compound, space group, case, method, result
orthorhombic Ru2YGeC, "Cmcm, orthorhombic", spin-orbit: if heavy, "phonons alone in r2SCAN, at 300 K", "phonon-limited electrical resistivity at 300 K (r2SCAN, including any spin-orbit correction) 45.23 μΩ cm; conduction-electron mean free path at 300 K calculated with r2SCAN plus any correction for spin-orbit interaction 4.3 nm"
triclinic ordered Hf0.75Zr0.25O2, "P1, triclinic", Al substituting for Zr, DD-RSH-CAM, (1+/1−) charge transition level above the VBM 1.99 eV; (1+/1−) charge transition level below the CBM 4.79 eV